With LAK, we obtain for TaTiW₆ [P4/mmm, no. 123] a cell volume V of 131.2 Å³ and a number of atoms in the cell of 8.
With r²SCAN, we obtain for Li₁₆FeTi₆NbSi₈O₃₉(O₂) [Pm, no. 6] a cell volume V of 740.2 Å³ and a number of formula units Z of 1.
With GGA-PBEsol, we obtain for Ti₃WC₄ [C2/m, no. 12] a cell volume V of 158.7 Å³ and a number of atoms in the cell of 16.
Calculations on GaAlAs2 [P3m1] with GGA-PBE yield a cell volume V of 283.7 Å³ and a number of formula units Z of 3.
With PET-MAD-S 1.6 (machine-learned potential), we obtain for ordered Mg₀.₅Zn₀.₅Sc₂Se₄ [F-43m, no. 216] a cell volume V of 1363 Å³ and a number of atoms in the cell of 56.
With r²SCAN, we obtain for Li₃Ta₈Ru₃Ir₅Sn₃Ge₅ [R3m, no. 160] a cell volume V (hexagonal axes, 81 atoms) of 1363 Å³ and a volume per atom of 16.83 Å³.
With r²SCAN, we obtain for Ba₂Au₃Sn₄Sb [P-4m2, no. 115] a cell volume V (10 atoms) of 277.1 Å³.
With r2SCAN+rVV10, we obtain for BiAl₄Se₅ [Amm2, no. 38] a cell volume V (40 atoms) of 1048 Å³.
With r2SCANh, we obtain for Ca7PtGe16O40 [Pm] a cell volume V (64 atoms) of 693.8 Å³ and a volume per atom of 10.84 Å³.
With r²SCAN, we obtain for BaEu₄Ca [P4/mmm, no. 123] a cell volume V of 282.7 Å³, a number of formula units Z of 1 and a volume per atom of 47.12 Å³.
With HSE06, we obtain for Cu₂CdSnTe₄ [I-42m, no. 121] a cell volume V (16 atoms) of 488.2 Å³ and a volume per atom of 30.51 Å³.
With MACE-MPA-0 (machine-learned potential), we obtain for CoNi₂Ru [P3m1, no. 156] a cell volume V of 47.08 Å³ and a number of formula units Z of 1.
Calculations on Ti₃MoGe₂ [P4/mmm, no. 123] with r²SCAN yield a cell volume V (Z = 1) of 94.48 Å³ and a volume per atom of 15.75 Å³.
Calculations on α-LiAlO₂ with GGA-PBE yield a cell volume V (hexagonal axes, Z = 3) of 99.57 Å³.
Calculations on Mn₄Co₅Zn [P4/mmm, no. 123] with r²SCAN yield a cell volume V (Z = 1) of 115.0 Å³ and a volume per atom of 11.50 Å³.
Calculations on YLuTa2O8 [P2] with GGA-PBE yield a cell volume V (12 atoms) of 149.6 Å³.